Formula, Functional, Result
Be-doped (10^19.1 cm⁻³) GaP alloyed with 10% InP and grown at 1000 °C with an anion share of 0.45, our DFT code (r2SCAN), decimal logarithm of the hole number density per cubic centimetre 19.10; supersaturation of the dopant -0.559 eV
crystal of germanium grown at 800 °C with gallium impurities at a density of 10^18 cm⁻³, VASP (PBEsol with hybrid band edges), decimal logarithm of the hole number density per cubic centimetre 18.00; acceptor ionization energy E_A 0.00817 eV; supersaturation of the dopant -1.09 eV
"doped diamond (C) sample (dopant B, dopant density 10^18.45/cm³, growth temp. 1700 °C)", VASP (PBEsol), decimal logarithm of the hole number density per cubic centimetre 17.14; log10 dopant solubility [cm^-3] 20.32; supersaturation of the dopant -1.50 eV
"SnSe, doped with 10^19.48 cm⁻³ Na, grown at 200 °C with anion share 1", VASP (PBEsol), decimal logarithm of the hole number density per cubic centimetre 19.50; acceptor ionization energy E_A 0.00147 eV; log10 dopant solubility [cm^-3] 20.08; supersaturation of the dopant -0.153 eV
"GaSb, doped with 10^19.95 cm⁻³ Zn, grown at 700 °C with anion share 0", our DFT code (r2SCAN), decimal logarithm of the hole number density per cubic centimetre 20.01; acceptor ionization energy E_A 0.0106 eV; decimal logarithm of the compensation charge density in cm⁻³ 13.52; supersaturation of the dopant -0.264 eV
CdTe doped with lithium (10^16.9 cm⁻³) and chlorine (10^17 cm⁻³) at a growth temperature of 400 °C and an anion share of 0.3, VASP (PBEsol), decimal logarithm of the hole number density per cubic centimetre 14.43; acceptor ionization energy E_A 0.0498 eV; decimal logarithm of the compensation charge density in cm⁻³ 17.18; supersaturation of the dopant 0.245 eV
GeSi grown at 900 °C with 35% Si and Ga doping of 10^20.18 cm⁻³, VASP (PBEsol), decimal logarithm of the hole number density per cubic centimetre 20.18; acceptor ionization energy E_A 0.0178 eV; log10 dopant solubility [cm^-3] 20.81; supersaturation of the dopant -0.384 eV
"475 °C-annealed GaP with a GaAs content of 25% and beryllium doping of 10^19.3 cm⁻³ (growth conditions: 1000 °C, anion share 0.5, 10^−1 bar hydrogen)", HSE (33% exact exchange) defect energies in mass action, decimal logarithm of the hole number density per cubic centimetre 19.29; supersaturation of the dopant -0.163 eV
"4H-SiC, doped with 10^18.82 cm⁻³ Al, grown at 1600 °C with anion share 1", VASP (PBEsol), decimal logarithm of the hole number density per cubic centimetre 18.09; acceptor ionization energy E_A 0.160 eV; decimal logarithm of the compensation charge density in cm⁻³ 12.74; supersaturation of the dopant -0.867 eV
"CdTe with 20% ZnTe, doped with 10^17.4 cm⁻³ As, grown at 420 °C with anion share 0.2", our DFT code (r2SCAN), decimal logarithm of the hole number density per cubic centimetre 17.33; supersaturation of the dopant -0.440 eV
10^18.33 cm⁻³ Be-doped GaAs from growth at 500 °C and anion share 0.8, VASP (PBEsol), decimal logarithm of the hole number density per cubic centimetre 18.33; decimal logarithm of the compensation charge density in cm⁻³ 12.76; log10 dopant solubility [cm^-3] 20.43; supersaturation of the dopant -0.694 eV
GeSi grown at 900 °C with 40% Si and Ga doping of 10^20.37 cm⁻³, VASP (PBEsol with hybrid band edges), decimal logarithm of the hole number density per cubic centimetre 20.37; log10 dopant solubility [cm^-3] 20.35; supersaturation of the dopant 0.0120 eV